Computed values

DFT (r2SCAN) gives PbCd(SeO₄)₂ in R3̄ an energy above hull (E_hull) of 38 meV per atom, an E_coh of 3.62 eV atom⁻¹, a mass density of 6.07 g/cm3 and a formation energy per atom including spin-orbit coupling of -0.946 eV atom⁻¹.
DFT (PBEsol) gives MgLi2SnSe3Te in Cm a G_VRH of 11.81 GPa, a Young's modulus (Voigt–Reuss–Hill average) of 31.55 GPa, a Voigt-Reuss-Hill Poisson ratio ν_VRH of 0.336, a polycrystalline longitudinal elastic wave velocity vl of 3.428 km s⁻¹ and a transverse elastic wave velocity in the polycrystal of 1.705 km s⁻¹.
HSE06+D3 predicts that Mg₂PoTe in I4̄2d has a net spin moment of 0.0 μB per atom.
DFT (r2SCAN) predicts that Nb₂V₃B₆ in Cmmm has a CIELAB lightness L* of 77, a colour parameter a* of 1, a b* of 3 and a chroma in the CIE L*a*b* colour space of 3.
SevenNet-l3i5 (machine-learned potential) gives Sc₂SbO₂ in I4/mmm (remark: without LO-TO splitting) a maximum zone-center phonon frequency (no LO-TO splitting) of 504 cm^-1.
revTPSS gives W₂RuNi in Pmm2 (+2% uniaxial strain along [001]) (remark: doubtful: the average over energy may be far from the value at the Fermi level itself, and can even change the other way) a density of states within about 0.2 eV of the Fermi energy of 0.947 states/eV per atom.
r2SCAN+rVV10 gives melt-quenched amorphous As₀.₄₉Te₀.₃Se₀.₂₁ (remark: a learned potential made the glass) a ρ of 4.960 g/cm3, a Young's modulus E of 18.292 GPa, a CN_avg of 2.517, an average distance between bonded atoms of 2.550 Å and a per-atom formation energy of 0.068 eV atom⁻¹.
HSE06+BSE predicts that beta-CuCNS in R3m (+1.6% uniaxial strain along [11-20], other dimensions held) has an Eb (lowest direct exciton) of 0.425 eV, a lowest dipole-allowed exciton energy of 3.227 eV and a refractive index n at 589 nm with electron-hole interaction of 2.315.
r2SCAN+U predicts that AlVSbO₆ in P4₂nm has a B/G ratio of 1.73, a speed of sound (longitudinal) of 8.80 km s⁻¹, a transverse wave speed cT of 5.03 km s⁻¹, a mean acoustic wave velocity of 5.58 km s⁻¹, a Debye temperature of 770 K and a minimum phonon thermal conductivity of 2.2 W m-1 K-1.
DFT (r2SCAN) gives Fe₂Ga in P6̄2m a reflectivity at 450 nm of 53 %, a reflectivity at 550 nm of 54 %, a reflectivity at 633 nm of 56 % and a reflectivity at 650 nm of 57 %.
r2SCAN shifted to the HSE06 gap+SOC gives Sr₈Bi₄H₂O in I4/mmm a calculated onset energy in excess of the band gap Eg of 0.15 eV, a direct absorption onset at α = 10 μm⁻¹ of 2.00 eV, a direct absorption coefficient at 589 nm of 12 per μm and an ideal solar conversion efficiency of a 0.5 micron thick PV cell without phonon-assisted absorption of 27.3 %.
hybrid DFT (HSE06) predicts that Mg2LaTaO6 in R-3 (+3% uniaxial strain along [11-20]) has a c of 14.22 Å, a mass density of 5.943 g/cm3, a mean nearest-neighbor separation of 2.039 Å, a shortest Ta–X distance (X in the first shell) of 1.994 Å, a longest Ta–neighbour distance in the first coordination sphere of 2.006 Å and a mean strain normal to the load axis of -0.768 %.
r2SCAN+rVV10 gives the (101̄2) facet of LiSrP in P6₃/mmc a specific surface energy of 0.9 J/m^2.
r2SCAN+rVV10 gives BaCaTe₂ in P6₃/mmc an elastic constant C11 of 57.1 GPa, an elastic constant C12 of 24.1 GPa, an elastic constant C13 of 23.8 GPa, an elastic constant C33 of 67.8 GPa and an elastic constant C44 of 25.9 GPa.
r2SCAN+U gives Na₂FeTcF₈ in Cmmm a Fe magnetic moment of 3.33 μB and a Tc magnetic moment of -1.72 μB.
PBEsol+D3(BJ)-ATM gives Cu₂ZnBr₄ in P4̄2m (at 1.5 GPa) a lowest zone-center optical phonon frequency (negative if imaginary) of 44.45 cm^-1.